Simulation summary

formula, symmetry, system, method, midgap formation energy [eV]
fischesserite (Ag₃AuSe₂), -, "F_{Se} defect, in the growth regime where the defect forms most readily", r²SCAN with HSE06 band edges, 0.85
CdZnSe₂, P4̄m2, "In_{Cd} defect, in the growth regime where the defect forms most readily", r²SCAN+rVV10 with HSE06 band edges, -0.25